Calculated properties

Task: estimate the HSE06 + SOC result for negative charge carriers (e⁻) in Li8TaNb7O24 in R3, #146.
Answer: maximum power factor per unit relaxation time (PF/τ) at 300 K 25 ×10¹⁰ W/(m K² s), maximum power factor per unit relaxation time (PF/τ) at 600 K 44 ×10¹⁰ W/(m K² s) and maximum power factor per unit relaxation time (PF/τ) at 900 K 47 ×10¹⁰ W/(m K² s)